* InAl2As2P (space group P3m1): DFT-PBEsol unit cell volume (Z = 2) 284.0 Å³, volume per atom 23.67 Å³
* PtSi (space group Pm-3m): DFT-r2SCAN volume of the unit cell 28.56 Å³, number of atoms in the cell 2, volume per atom 14.28 Å³